Simulation summary

r2SCAN+rVV10 with HSE06 band edges run on Rb2Se(111)/cubic ZrO2(111) heterointerface, lattice match 2 finished: valence band offset Ev(Rb2Se) − Ev(ZrO2) = 4.23 eV, conduction band offset Ec(Rb2Se) − Ec(ZrO2) = 1.87 eV
r2SCAN+rVV10 with HSE06 band edges run on SrWO4(001)/AlP(100) heterointerface finished: valence band offset Ev(SrWO4) − Ev(AlP) = -3.69 eV, conduction band offset Ec(SrWO4) − Ec(AlP) = -0.01 eV